Compound	Symmetry	Functional	Total spin moment [μB/formula unit]
TiMoAl2Si2	#22	r²SCAN	0.00